Calculated properties

palladium (111)/1L-PdSe2; r²SCAN+rVV10; unrelaxed work of separation 1.88 J/m²; spacing 2.06 Å; work function of the contact 5.32 eV; change of vacuum level on adding the sheet -0.284 eV
yttrium titanium antimonide YTiSb (P4/nmm); DFT (r2SCAN); states at the Fermi level 0.62 per eV per atom
In0.4375Ga0.5625As/Al0.125Ga0.875As0.1875Sb0.8125 on In0.375Al0.625As(001); HSE06+SOC; electron barrier from the first layer into the second 0.782 eV; hole barrier from the first layer into the second -0.680 eV; theoretical first layer's gap 0.719 eV; theoretical second layer's gap 0.821 eV
vanadium oxide VO2 (P4/ncc); hybrid DFT (HSE06); sizes of the largest moments within atomic spheres (V) 0.73 μB; sizes of the largest moments within atomic spheres (O) 0.10 μB
Ag2SiSe3 (Cmc21), palladium substitutional on silicon; the study of a defect (r²SCAN+rVV10, along one configuration coordinate); width of the defect's emission band at half its height, at 300 K 0.29 eV; defect's Huang-Rhys factor 22.2
NdZnAsO (P4/nmm), electrons; r²SCAN+SOC; highest power factor over relaxation time (with a coefficient of at least 100 microvolt per K, 300 K) 2.8 ×10¹⁰ W/(m K² s); highest power factor over relaxation time (with a coefficient of at least 100 microvolt per K, 600 K) 14 ×10¹⁰ W/(m K² s)
amorphous Zn74Hf15Sn11 oxide; r²SCAN+rVV10 (remark: a learned potential made the glass); density 6.60 g/cm³
PtCoO2 delafossite, uniaxial [0001] strain of +1.5%; DFT (r2SCAN); density of states within about 0.2 eV of the Fermi level 0.165 states/eV per atom; mean Fermi velocity 6.209 10⁵ m/s; energy relative to the unstrained cell 4.317 meV/atom; uniaxial stress, positive in tension 8.925 GPa
ordered Mg0.5Zn0.5O (Pmc21); DFT (r2SCAN); lowest optical phonon at the zone centre (negative if imaginary) 99.40 cm⁻¹; mean electronic relative permittivity 3.389; long-wavelength refractive index (mean over directions) 1.841
lanthanum zirconium oxide La2ZrO2 (I4/mmm); DFT (r2SCAN); volume 25.9 Å³ per atom
Tl2PbCeS4 (P2/m); r²SCAN+rVV10; mean Bader charge (Tl) 0.61 e; mean Bader charge (Pb) 1.06 e; mean Bader charge (Ce) 1.94 e; mean Bader charge (S) -1.05 e
strontium mercury fluoride SrHg2F8 (I-4); DFT (r2SCAN); bulk modulus 38 GPa
rubidium iron fluoride Rb2FeF5 (P4/mmm); r²SCAN+U shifted to the HSE06 gap; refractive index at long wavelengths 1.44; electronic permittivity 2.07; refractive index at 589 nm 1.45; birefringence at long wavelengths 0.010; birefringence at 589 nm 0.012; Abbe number 55
intermetallic Zr6IrAl2 (P-62m); DFT (r2SCAN); mean Bader charge (Zr) 0.93 e; mean Bader charge (Ir) -2.59 e; mean Bader charge (Al) -1.51 e
scandium hafnium silver nitride ScHf2AgN (P4/mmm); DFT (r2SCAN); mean Bader charge (Sc) 1.51 e; mean Bader charge (Hf) 1.37 e; mean Bader charge (Ag) -2.11 e; mean Bader charge (N) -2.12 e
intermetallic MnFe2Al3, slab cut parallel to the (101) plane, film thickness ~8 Å, {310}-oriented with respect to the parent cubic axes; DFT (r2SCAN) (remark: doubtful); net moment 0.67 μB per atom